Crystal; Space group; Case; Functional; Remark; Result
orthorhombic Ag2SO4; Fddd; electrons; r²SCAN with spin–orbit coupling; -; "absolute Seebeck coefficient S(T = 900 K) at doping level N = 1e+18 cm⁻³ -542 μV K⁻¹; absolute Seebeck coefficient S(T = 900 K) at doping level N = 1e+19 cm⁻³ -345 μV K⁻¹; absolute Seebeck coefficient S(T = 900 K) at doping level N = 1e+20 cm⁻³ -162 μV K⁻¹"
monoclinic Mg3In2F8; No. 12; electrons in the conduction band; HSE06 with spin–orbit coupling; -; "absolute Seebeck coefficient S(T = 900 K) at doping level N = 1e+18 cm⁻³ -716 μV K⁻¹; absolute Seebeck coefficient S(T = 900 K) at doping level N = 1e+19 cm⁻³ -517 μV K⁻¹; absolute Seebeck coefficient S(T = 900 K) at doping level N = 1e+20 cm⁻³ -320 μV K⁻¹; absolute Seebeck coefficient S(T = 900 K) at doping level N = 1e+21 cm⁻³ -132 μV K⁻¹"
Ag2CdGeS4; I-42m; electrons; r²SCAN with spin–orbit coupling; -; "absolute Seebeck coefficient S(T = 900 K) at doping level N = 1e+18 cm⁻³ -407 μV K⁻¹; absolute Seebeck coefficient S(T = 900 K) at doping level N = 1e+19 cm⁻³ -227 μV K⁻¹; absolute Seebeck coefficient S(T = 900 K) at doping level N = 1e+20 cm⁻³ -86 μV K⁻¹"
monoclinic Bi2Se3; No. 12; holes in the valence band; r²SCAN with spin–orbit coupling; The undoped crystal's own electrons and holes change the coefficient by 10 μV/K or more up to 10¹⁹ per cm³ at 600 K and up to 10²⁰ at 900 K, and the second set's often at heavier doping and lower temperature too. Those values, of which some even have their sign reversed, hang on the gap, and on giving electrons and holes the same relaxation time. r2SCAN usually makes a gap too narrow. HSE06 gives these bands a gap of 0.57 eV; "absolute Seebeck coefficient S(T = 900 K) at doping level N = 1e+18 cm⁻³ -99 μV K⁻¹; absolute Seebeck coefficient S(T = 900 K) at doping level N = 1e+19 cm⁻³ 34 μV K⁻¹; absolute Seebeck coefficient S(T = 900 K) at doping level N = 1e+20 cm⁻³ 299 μV K⁻¹; absolute Seebeck coefficient S(T = 900 K) at doping level N = 1e+21 cm⁻³ 138 μV K⁻¹"
hexagonal MoTe2; No. 187; holes in the valence band; r²SCAN with spin–orbit coupling; The undoped crystal's own electrons and holes change the coefficient by 10 μV/K or more up to 10¹⁹ per cm³ at 900 K, and the second set's often at heavier doping and lower temperature too. Those values hang on the gap, and on giving electrons and holes the same relaxation time. r2SCAN usually makes a gap too narrow. HSE06 gives these bands a gap of 1.17 eV; "absolute Seebeck coefficient S(T = 900 K) at doping level N = 1e+19 cm⁻³ 500 μV K⁻¹; absolute Seebeck coefficient S(T = 900 K) at doping level N = 1e+20 cm⁻³ 346 μV K⁻¹; absolute Seebeck coefficient S(T = 900 K) at doping level N = 1e+21 cm⁻³ 168 μV K⁻¹"
SrZrWO6; P-31c; electrons; HSE06 with spin–orbit coupling; The electrons are so heavy that they may hop rather than move in bands, which the calculation assumes; "absolute Seebeck coefficient S(T = 900 K) at doping level N = 1e+18 cm⁻³ -834 μV K⁻¹; absolute Seebeck coefficient S(T = 900 K) at doping level N = 1e+19 cm⁻³ -636 μV K⁻¹; absolute Seebeck coefficient S(T = 900 K) at doping level N = 1e+20 cm⁻³ -438 μV K⁻¹; absolute Seebeck coefficient S(T = 900 K) at doping level N = 1e+21 cm⁻³ -241 μV K⁻¹"
Ca2TiO4; Pnma; holes; r²SCAN with spin–orbit coupling; -; "absolute Seebeck coefficient S(T = 900 K) at doping level N = 1e+18 cm⁻³ 801 μV K⁻¹; absolute Seebeck coefficient S(T = 900 K) at doping level N = 1e+19 cm⁻³ 603 μV K⁻¹; absolute Seebeck coefficient S(T = 900 K) at doping level N = 1e+20 cm⁻³ 405 μV K⁻¹; absolute Seebeck coefficient S(T = 900 K) at doping level N = 1e+21 cm⁻³ 211 μV K⁻¹"
orthorhombic BaZnOS; No. 63; holes in the valence band; HSE06 with spin–orbit coupling; -; "absolute Seebeck coefficient S(T = 900 K) at doping level N = 1e+18 cm⁻³ 645 μV K⁻¹; absolute Seebeck coefficient S(T = 900 K) at doping level N = 1e+19 cm⁻³ 448 μV K⁻¹; absolute Seebeck coefficient S(T = 900 K) at doping level N = 1e+20 cm⁻³ 256 μV K⁻¹; absolute Seebeck coefficient S(T = 900 K) at doping level N = 1e+21 cm⁻³ 113 μV K⁻¹"
leiteite ZnAs2O4; -; holes in the valence band; HSE06 with spin–orbit coupling; -; "absolute Seebeck coefficient S(T = 900 K) at doping level N = 1e+18 cm⁻³ 819 μV K⁻¹; absolute Seebeck coefficient S(T = 900 K) at doping level N = 1e+19 cm⁻³ 620 μV K⁻¹; absolute Seebeck coefficient S(T = 900 K) at doping level N = 1e+20 cm⁻³ 422 μV K⁻¹; absolute Seebeck coefficient S(T = 900 K) at doping level N = 1e+21 cm⁻³ 227 μV K⁻¹"
monoclinic Bi2MgO4; No. 12; electrons in the conduction band; HSE06 with spin–orbit coupling; -; "absolute Seebeck coefficient S(T = 900 K) at doping level N = 1e+18 cm⁻³ -578 μV K⁻¹; absolute Seebeck coefficient S(T = 900 K) at doping level N = 1e+19 cm⁻³ -381 μV K⁻¹; absolute Seebeck coefficient S(T = 900 K) at doping level N = 1e+20 cm⁻³ -194 μV K⁻¹; absolute Seebeck coefficient S(T = 900 K) at doping level N = 1e+21 cm⁻³ -81 μV K⁻¹"
monoclinic Mg5CdO6; No. 12; electrons in the conduction band; HSE06 with spin–orbit coupling; -; "absolute Seebeck coefficient S(T = 900 K) at doping level N = 1e+18 cm⁻³ -496 μV K⁻¹; absolute Seebeck coefficient S(T = 900 K) at doping level N = 1e+19 cm⁻³ -301 μV K⁻¹; absolute Seebeck coefficient S(T = 900 K) at doping level N = 1e+20 cm⁻³ -127 μV K⁻¹"
trigonal RbAl(SO4)2; No. 164; holes in the valence band; HSE06 with spin–orbit coupling; -; "absolute Seebeck coefficient S(T = 900 K) at doping level N = 1e+18 cm⁻³ 862 μV K⁻¹; absolute Seebeck coefficient S(T = 900 K) at doping level N = 1e+19 cm⁻³ 663 μV K⁻¹; absolute Seebeck coefficient S(T = 900 K) at doping level N = 1e+20 cm⁻³ 465 μV K⁻¹; absolute Seebeck coefficient S(T = 900 K) at doping level N = 1e+21 cm⁻³ 265 μV K⁻¹"